DFT results

Na3Ag3ZnF8 [No. 166]
functional: DFT-r2SCAN
electron eff. mass (ab plane): 0.63 mₑ
electron mass parallel to the c-axis: 0.56 mₑ

orthorhombic aluminium tungstate
functional: DFT-r2SCAN
enthalpy of formation: -2.59 eV per atom

Mg3Co2Ga7 [No. 15]
functional: DFT-r2SCAN
net spin moment: 0.00 Bohr magnetons per atom

germanium(IV) oxide [No. 119]
functional: DFT-r2SCAN
elastic stiffness constant C11: 52.1 GPa
elastic stiffness constant C12: 29.1 GPa
elastic stiffness constant C13: 11.9 GPa
elastic stiffness constant C33: 43.3 GPa
elastic stiffness constant C44: 23.4 GPa
elastic stiffness constant C66: 16.8 GPa

Ca2Rh6GaSnGe2 [No. 187]
functional: optB88-vdW
remark: doubtful: it includes the strain energy of another functional's geometry
enthalpy of formation: -0.44 eV per atom

stannite-type Cu2ZnSiTe4, silver-for-silicon substitution, substituted fraction x = 1/5
functional: DFT-r2SCAN
calculated largest energy gap near the Fermi level: 0.436 eV
calculated occupied-unoccupied gap: 0.000 eV
measured: undoped Cu2ZnSiTe4 (tetragonal, I-42m): band gap = 1.47 eV

La4Rh3 [No. 220], dilute Sn solute
functional: DFT-r2SCAN
remark: it replaces Rh; with a chemical potential of -1.44 eV for the replaced atom
solution enthalpy referenced to the pure solute element: -1.10 eV

Ga2SbSe4 [No. 126], hydrogen interstitial
functional: r2SCAN+rVV10 with HSE06 band edges
ZPL energy for electron capture by the +1 charge state: 1.41 eV
reorganization energy for electron capture by the q = +1 defect: 1.21 eV

Hf2Pt2S3Se5, neutral selenium monovacancy (site 2 of 3) in a sheet, 36 atoms/cell
functional: DFT (LDA)
remark: doubtful
valence band maximum below the vacuum level: 5.74 eV

Ti30V6C36O [No. 8], spin polarization neglected
functional: DFT-r2SCAN
calculated energy band gap: 0.00 eV

Ta2WSe6 [No. 12]
functional: r2SCAN+rVV10
ħω_p (intraband, unscreened): 1.71 eV
smallest eigenvalue of the unscreened plasma frequency tensor: 0.90 eV
lowest plasmon frequency: 21.16 eV
solar energy absorption of an opaque layer: 63 %
visible transmittance T_vis at a film thickness of 10 nm: 35 %
spectral width of the hyperbolic regime: 0.00 eV

CsAlF4·2H2O [No. 15], T/K = 300
functional: DFT-r2SCAN
κ_lat (a axis): 1.3 W m⁻¹ K⁻¹
κL,b: 0.81 W m⁻¹ K⁻¹
lattice thermal conductivity κl in the c direction: 1.2 W m⁻¹ K⁻¹